Calculated properties

With B3LYP-D3(BJ) energies with OrbMol vibrations in transition-state theory, we obtain for Me(CF3)BCl at a temperature of 100 °C a log₁₀ of the oxide selectivity S_oxide of -4.56.